optB88-vdW run on rock salt indium mononitride (Fm-3m), -2.4% biaxial strain in (110), no Poisson relaxation finished: softest optical mode frequency at q = 0 (negative if unstable) = 270.2 1/cm
GGA-PBEsol run on tetragonal Sn₂YZn (P4/nmm) finished: softest optical mode frequency at q = 0 (negative if unstable) = 56.73 1/cm
MACE-MPA-0 (machine-learned potential) run on Sr2NbO4 (I4/mmm), on the lattice of Ba2NbO4 finished: softest optical mode frequency at q = 0 (negative if unstable) = -57.06 1/cm
PET-OMat-S (machine-learned potential) run on tetragonal Al₂MnPb (I4/mmm), in the MnGaAl₂ lattice finished: softest optical mode frequency at q = 0 (negative if unstable) = 111.1 1/cm
SevenNet-0 (machine-learned potential) run on tetragonal S₄TeZn₅ (I-4m2) finished: softest optical mode frequency at q = 0 (negative if unstable) = 47.39 1/cm
GGA-PBEsol run on Zn6S3Se2Te (P3m1), +0.75% biaxial strain in the (0001) plane finished: softest optical mode frequency at q = 0 (negative if unstable) = 31.21 1/cm
GGA-PBEsol run on cubic AgSn₂ (Fm-3m), -1.6% (111) biaxial strain finished: softest optical mode frequency at q = 0 (negative if unstable) = 86.25 1/cm
SevenNet-l3i5 (machine-learned potential) run on orthorhombic Al₄Sb₃Se (Pmm2) finished: softest optical mode frequency at q = 0 (negative if unstable) = -47.57 1/cm
PET-OMat-S (machine-learned potential) run on Co2AgCu3 (P4/mmm) finished: softest optical mode frequency at q = 0 (negative if unstable) = 73.18 1/cm
GGA-PBEsol run on tetragonal Ca₃PbS₄ (P4/mmm), at a pressure of 8 GPa finished: softest optical mode frequency at q = 0 (negative if unstable) = 47.25 1/cm
GGA-PBEsol run on tetragonal Ag₂BaO₂ (I4₁/amd) finished: softest optical mode frequency at q = 0 (negative if unstable) = 31.60 1/cm
GGA-PBEsol run on Hf3RuN4 (Cmmm) finished: softest optical mode frequency at q = 0 (negative if unstable) = -134.3 1/cm
LDA run on monoclinic PdSe₂ (palladium diselenide) (P2₁/c), +2% (001) biaxial strain finished: softest optical mode frequency at q = 0 (negative if unstable) = 55.82 1/cm
MACE-MPA-0 (machine-learned potential) run on monoclinic CaCu₂Sn₂ (C2/m), uniaxial strain ε = -1.5% along [001] finished: softest optical mode frequency at q = 0 (negative if unstable) = 79.57 1/cm
r²SCAN run on monoclinic Cd₂HgMg₂SeTe₄ (Cm), -3% (010) biaxial strain finished: softest optical mode frequency at q = 0 (negative if unstable) = 18.54 1/cm
r²SCAN run on cubic MoTa₂W (Fm-3m) finished: softest optical mode frequency at q = 0 (negative if unstable) = 169.2 1/cm
SevenNet-l3i5 (machine-learned potential) run on rhombohedral CdSe₄TeZn₄ (R3m), +1.6% biaxial strain in (11-20), no Poisson relaxation finished: softest optical mode frequency at q = 0 (negative if unstable) = 26.95 1/cm
MACE-MPA-0 (machine-learned potential) run on tetragonal AuGaTe₂ (I-42d) finished: softest optical mode frequency at q = 0 (negative if unstable) = 25.86 1/cm
GGA-PBEsol run on tetragonal Ga₄Ir₃Pt (P4/mmm) finished: softest optical mode frequency at q = 0 (negative if unstable) = 27.56 1/cm
HSE run on cubic Co₃Ni (Pm-3m), at a pressure of 3 GPa finished: softest optical mode frequency at q = 0 (negative if unstable) = 197.3 1/cm
r²SCAN+D3(BJ) run on C28H20N2O4 (C2/c), at 3 GPa finished: softest optical mode frequency at q = 0 (negative if unstable) = 44.88 1/cm
PET-OMat-S (machine-learned potential) run on antiperovskite tetramanganese nitride (Pm-3m), uniaxial strain ε = +0.5% along [001] finished: softest optical mode frequency at q = 0 (negative if unstable) = 87.78 1/cm
SevenNet-0 (machine-learned potential) run on trigonal Lu₅O₉Y (P31m) finished: softest optical mode frequency at q = 0 (negative if unstable) = 67.93 1/cm
r²SCAN run on In2Ga2AlN5 (I-4m2) finished: softest optical mode frequency at q = 0 (negative if unstable) = 91.21 1/cm, average κ_L at 300 K = 79.39 W/m-K, phonon thermal conductivity perpendicular to the c-axis at 300 K = 95.93 W/m-K, isotopically pure lattice thermal conductivity κ_pure at 300 K, averaged over x, y and z = 83.40 W/m-K